Simulation summary

formula & symmetry & method & remark & total magnetic moment per formula unit [μB] \\
\hline
2H-Se$_2$V & P6$_3$/mmc & rev-vdW-DF2+SOC & other calculations of this phase find no net moment & 0.90 \\
CaMg2Bi2 & P-3m1 & r2SCAN+rVV10 & - & 0.00 \\
marcasite CrSb$_2$ & - & PBE & in its own antiferromagnetic order & 0.00 \\
monoclinic Cd$_3$Cl$_6$Se$_2$Zr & P2 & HSE06+D3 & - & 0.00 \\
trigonal manganese beryllium arsenide MnBe$_2$As$_2$ & P$\bar{3}$m1 & r2SCAN & - & 0.00 \\
MnPt7 & Fm-3m & r2SCAN & not the ground state; doubtful: two programs disagree under PBEsol & 6.38 \\
CsNi(SeH)Se & P21/m & r2SCAN+rVV10 & - & 0.00 \\
orthorhombic tungsten molybdenum nickel phosphide WMoNi$_2$P$_4$ & Pmmn & r2SCAN & - & 0.00 \\
AcN & Fm-3m & HSE06 & - & 0.00 \\
MgHg12Cd11O24 & C2/m & r2SCANh & - & 0.00 \\
Na2CuFeO4 & C2/m & PBE+U & the magnetic order is undecided & 0.00 \\
BaWN3 & P21/c & r2SCAN & - & 0.00 \\
orthorhombic lithium silver zinc fluoride Li$_2$AgZnF$_8$ & Cmmm & r2SCAN & - & 1.48 \\
K2 Rb1 Te4 U1 & P2/m & r2SCAN+rVV10 & - & 0.00 \\
triclinic Cd$_5$MgP$_{12}$Si$_6$ & P1 & HSEsol & - & 0.00 \\
hexagonal Br$_2$HLa & P6$_3$/mmc & r2SCAN+D3 & - & 0.00 \\
monoclinic GeMgN$_5$Sc$_3$ & Pm & r2SCAN & - & 0.09 \\
hexagonal yttrium copper oxide YCuO$_3$ & P6$_3$cm & r2SCAN & - & 0.00 \\
orthorhombic niobium vanadium sulfide Nb$_2$VS$_4$ & Pbcm & r2SCAN+rVV10 & - & 0.00 \\
rhombohedral intermetallic FeCoNi$_5$ & R3m & r2SCAN & another spin order may be lower & 8.05 \\
trigonal intermetallic SrNi$_6$ & P$\bar{3}$1m & PBEsol & the magnetic order is undecided & 3.1 \\
Pb2V2Te5 & P-3m1 & r2SCAN+rVV10 & another spin order may be lower & 4.20 \\
bismuthinite (Bi2S3) & Pnma & r2SCAN+D4 & - & 0.00 \\
KCa(OH)3 & P1 & r2SCAN & - & 0.00 \\